First-principles data

[r2SCAN] PtZn2Ga (space group C2/m): resistivity × MFP, worst axis = 22.5 ×10⁻¹⁶ Ω m²
[r2SCAN+D3(BJ)] COS (space group R3m, No. 160), ε_biax = -1% in the (10-10) plane: electron effective mass = 1.59 mₑ
[r2SCAN] Cu2InGaSe3S (space group P1, No. 1): lowest zone-centre optic mode frequency (negative when imaginary) = 62.39 1/cm
[r2SCAN+rVV10] Ba4SnBi4 (space group P42/nmc, No. 137): principal component of the electric field gradient at the bismuth site = 87.8 ×10²¹ V/m², asymmetry parameter η of the Bi EFG tensor = 0.23, abs(C_Q) for Bi = 896 MHz, highest Bi NQR frequency = 149 MHz
[r2SCAN] MgIr2Si2 (space group P4/nmm, No. 129): G = 55.5 GPa, Young's modulus E = 151 GPa, ν = 0.36, mass per unit volume = 9.81 g cm⁻³, inverse volume compressibility = 181 GPa, universal elastic anisotropy (A_U) = 0.67
[r2SCAN+rVV10] In2Se5 (space group Cc): average In vibrational frequency ω_av = 116 1/cm, average Se vibrational frequency ω_av = 136 1/cm
[r2SCAN+rVV10] KNaBi2Ti2O8 (space group P21, No. 4): net magnetic moment μ = 0.00 μB/atom
[r2SCAN] BaUPO2 (space group Cmcm): hole effective mass along the c axis = 8.1 mₑ
[r2SCAN] Co2Si3P (space group P-4m2) (remark: metallic, and in good metals electrons carry most of the heat): K/μ = 2.71, longitudinal wave velocity = 7.14 km s⁻¹, transverse acoustic velocity = 3.55 km s⁻¹, average sound velocity = 3.98 km s⁻¹, θ_D = 513 K, minimum lattice thermal conductivity = 1.5 W m⁻¹ K⁻¹
[r2SCAN] AlB2-type USi2(11-22) slab: work function Φ = 3.89 eV; vs experiment: USi2 (phase not stated): work function 3 eV (thermionic emission)
[N12] AgCu3In (space group P-1, No. 2) (remark: doubtful: it includes the strain energy of another functional's geometry): E_f = 0.03 eV per atom
[r2SCAN+rVV10] KP7 (space group Pbcm, No. 57): average volume of potassium atoms by Bader partitioning = 22.5 Å^3, average volume of phosphorus atoms by Bader partitioning = 23.9 Å^3
[r2SCAN] Nb2Fe3Cu (space group P63/mmc, No. 194): ratio of absorption cross-section to particle volume for a small sphere suspended in water at wavelengths of 400 to 700 nm = 11 μm²/μm³, ratio of absorption cross-section to particle volume for a small sphere suspended in water at wavelengths of 700 to 1350 nm = 3.4 μm²/μm³
[r2SCAN+U] TlFeSbF6 (space group P1): average on-site plus induced spin moment μ_s per Fe = 4 μ_B
[r2SCAN + SOC] TeSe2O6 (space group P21/c, No. 14): energy separation of the spin-split valence bands = 0.00 meV, coefficient α of the SOC-induced valence-band spin splitting = 0.00 eV Å, energy separation of the spin-split conduction bands = 0.00 meV, conduction band spin splitting parameter α_c = 0.00 eV Å
[r2SCAN] NiCu (space group P63/mmc, No. 194): G = 75.4 GPa, Young's modulus E = 200 GPa, ν = 0.33, mass per unit volume = 9.32 g cm⁻³, inverse volume compressibility = 193 GPa, universal elastic anisotropy (A_U) = 0.42; vs experiment: Cu0.5Ni0.5 (alloy, Fm-3m): Young's modulus 200 GPa (film, homogeneous annealed foil, (111) texture, in-plane, microtensile test)